DFT results

| Formula | Symmetry | Method | Result |
|---|---|---|---|
| Ba2SrO3 | Immm | r²SCAN0 | volume of the unit cell (Z = 2) 235.7 Å³; volume per atom 19.64 Å³ |
| chalcopyrite NaPN2 | I-42d | DFT (PBEsol) | volume of the unit cell (Z = 4) 172.9 Å³ |
| LiVO2(OH)2 | P1 | r²SCAN+rVV10 | volume of the unit cell (8 atoms) 85.04 Å³; volume per atom 10.63 Å³ |
| Al3GaN4 | P6_3mc | PET-OMat-S (machine-learned potential) | volume of the unit cell 174.5 Å³; number of formula units Z 2; volume per atom 10.90 Å³ |
| VNbS4 | Pmma | DFT (PBE) | volume of the unit cell 334.8 Å³; number of atoms in the cell 12 |
| LaIn3 | Pm-3m | PET-MAD-S 1.6 (machine-learned potential) | volume of the unit cell (4 atoms) 106.4 Å³ |
| Sc2Rh4ZnAl | R-3m | DFT (r2SCAN) | volume of the unit cell (hexagonal axes) 354.7 Å³; number of atoms in the cell 24 |
| Zr5Se3S | Cm | DFT (r2SCAN) | volume of the unit cell 392.2 Å³; number of formula units Z 2 |
| ZrSiC2 | P6_3mc | DFT (PBEsol) | volume of the unit cell 104.8 Å³; number of atoms in the cell 8 |
| V2Se | P4/nmm | HSE06+D3(BJ) | volume of the unit cell (Z = 2) 84.88 Å³; volume per atom 14.15 Å³ |
| RbLuF4 | P4/mmm | DFT (PBE) | volume of the unit cell 97.86 Å³; number of formula units Z 1 |
| InAl4AsSb4 | R3m | DFT (PBEsol) | volume of the unit cell (hexagonal axes, 30 atoms) 866.5 Å³; volume per atom 28.88 Å³ |
| PtThBr | P4/nmm | r²SCAN+rVV10 | volume of the unit cell 153.3 Å³; number of atoms in the cell 6; volume per atom 25.55 Å³ |
| Y3InO | I4/mmm | DFT (r2SCAN) | volume of the unit cell (Z = 4) 467.0 Å³ |
| GaAlO3 | R3m | r²SCAN+D3(BJ) | volume of the unit cell (hexagonal axes, 15 atoms) 150.4 Å³ |
| NaAlSi | P4/nmm | DFT (r2SCAN) | volume of the unit cell 123.3 Å³; number of formula units Z 2 |